InBrCl4 [C2/c]
functional: r2SCAN+rVV10
cell volume V: 771.6 Å³
number of atoms in the cell: 24
volume per atom: 32.15 Å³

AgCu5Sn2 [Amm2, No. 38]
functional: MACE-MPA-0 (machine-learned potential)
unit cell volume (16 atoms): 245.6 Å³

WO3 [Pnma, No. 62]
functional: r2SCAN+rVV10
volume of the conventional unit cell: 196.0 Å³
number of formula units Z: 4

La2InF [P4/nmm, No. 129]
functional: r2SCAN meta-GGA
cell volume V: 221.0 Å³
number of atoms in the cell: 8
volume per atom: 27.62 Å³

Cd5S3Se2 [R3m, No. 160]
functional: Stillinger-Weber (force field)
volume of the unit cell (hexagonal axes, 30 atoms): 778.4 Å³
volume per atom: 25.95 Å³

Sr3LaWN5 [Pna2_1, No. 33]
functional: r2SCAN meta-GGA
volume of the unit cell (Z = 4): 724.0 Å³

Pb2CdSn3Te6 [C2/m]
functional: MS0
unit-cell volume: 759.4 Å³
number of atoms in the cell: 24

Cu3In2ScO6 [C2/m, No. 12]
functional: DFT (PBEsol)
unit-cell volume (Z = 2): 317.2 Å³

LaPdGe [P6_3/mmc, No. 194]
functional: MACE-MPA-0 (machine-learned potential)
unit cell volume (Z = 2): 141.1 Å³
volume per atom: 23.51 Å³

Sc4As2PSe [P2/m]
functional: r2SCAN meta-GGA
conventional cell volume: 160.1 Å³
number of atoms in the cell: 8
volume per atom: 20.01 Å³

Mo3Si4Ge2 [C2, No. 5]
functional: DFT (PBEsol)
cell volume: 247.5 Å³
number of atoms in the cell: 18

SrCu4Sb2 [P4_2/mnm, No. 136]
functional: r2SCAN meta-GGA
unit-cell volume (Z = 2): 267.3 Å³

TiNb3C4 [Pm-3m, No. 221]
functional: r2SCAN meta-GGA
unit cell volume (8 atoms): 88.00 Å³

CrGe4 [P-3m1, No. 164]
functional: r2SCAN meta-GGA
cell volume V (Z = 16): 1680 Å³

Pd4S [P-421c]
functional: SevenNet-l3i5 (machine-learned potential)
unit cell volume (Z = 2): 153.3 Å³
volume per atom: 15.33 Å³

Tl2MnPdCl6 [P4/mbm, No. 127]
functional: r2SCAN+U
unit cell volume (Z = 2): 493.0 Å³

Sc2AgAl [Cmcm]
functional: HSE06 hybrid DFT
unit-cell volume: 318.5 Å³
number of atoms in the cell: 16
volume per atom: 19.91 Å³

alpha-GeTe
functional: r2SCAN meta-GGA
unit cell volume (hexagonal axes): 167.2 Å³
number of atoms in the cell: 6

WNi12Zn3 [P4/mmm, No. 123]
functional: r2SCAN meta-GGA
conventional cell volume: 178.4 Å³
number of atoms in the cell: 16

Ga4GeSb2Te [I-42m]
functional: HISS+SOC
conventional cell volume: 436.5 Å³
number of atoms in the cell: 16

Hf2NbS3Te3 [P3m1, No. 156]
functional: rev-vdW-DF2
conventional cell volume (9 atoms): 220.3 Å³

LuInO3 [R3c, No. 161]
functional: HSE06 hybrid DFT
unit cell volume (hexagonal axes, 30 atoms): 397.0 Å³
volume per atom: 13.23 Å³

PtPd2NiSi2 [P-4m2, No. 115]
functional: PET-OMat-S (machine-learned potential)
volume of the unit cell (6 atoms): 89.78 Å³
volume per atom: 14.96 Å³

TiB [I4_1/amd, No. 141]
functional: PET-OMat-S (machine-learned potential)
conventional cell volume: 169.9 Å³
number of formula units Z: 8
volume per atom: 10.62 Å³